DFT results

## trigonal ZnBeSeTe [P3m1], -1.5% biaxial strain in the (0001) plane
optB86b-vdW+U results
ΔE vs. the undeformed cell: 4.350 meV per atom
mean in-plane stress σ∥ (positive = tensile): -2.099 GPa

## rock-salt hafnium carbide [Fm3̄m], +1% biaxial strain in the (110) plane, other dimensions held
PET-OMat-S (machine-learned potential) results
ΔE vs. the undeformed cell: 4.339 meV per atom
mean in-plane stress σ∥ (positive = tensile): 5.495 GPa

## orthorhombic In₃P₂As [Pmm2], +2% biaxial strain in the (001) plane
r2SCAN results
ΔE vs. the undeformed cell: 5.646 meV per atom
mean in-plane stress σ∥ (positive = tensile): 1.673 GPa

## hcp Mg [P63/mmc], +4.5% biaxial strain in the (10-10) plane
PBE+rVV10L results
remark: doubtful
ΔE vs. the undeformed cell: 12.14 meV per atom